First-principles data

| crystal | symmetry | method | E_form [eV per atom] | experiment |
|---|---|---|---|---|
| FeTa3S6 | P6322 | r²SCAN | -1.16 | - |
| RbTlPbTe3 | Cmcm | r²SCAN+rVV10 | -0.58 | - |
| Cd2GeSiAs4 | I-4 | r²SCAN+rVV10 | -0.16 | - |
| Ca3Y2Sc3Al4 | P4/mmm | r²SCAN | -0.28 | - |
| Ag2PdF6 | P-31m | r²SCAN | -1.44 | - |
| Th2NiP | Amm2 | r²SCAN | -0.92 | - |
| Na3LuTiO5 | C2 | HSE | -2.64 | - |
| HgO | Cmcm | r²SCAN+rVV10 | -0.40 | HgO (yellow, Pnma): formation enthalpy -90.46 kJ/mol, or -0.4688 eV/atom (298 K) |
| GaAlSb2 | R-3m | PET-OMAD-S (machine-learned potential) | 0.03 | - |
| Cs2TiF6 | Fm-3m | PBE0 | -3.44 | - |
| LiAgHgI4 | I-4 | r²SCAN+rVV10 | -0.60 | - |
| Li3(CN2)(OCN) | P3m1 | r²SCAN | -0.85 | - |
| BiHgO2I | Pnma | r²SCAN+rVV10 | -0.83 | - |
| BaSc2OF6 | Cmcm | r²SCAN | -4.17 | - |
| B2O3 | P-62m | GGA-PBE | -2.38 | B2O3 (α (hexagonal), P3121): formation enthalpy -1272.8 kJ/mol, or -2.6383 eV/atom (single crystal) |
| MgAlB | F-43m | r²SCAN | 0.03 | - |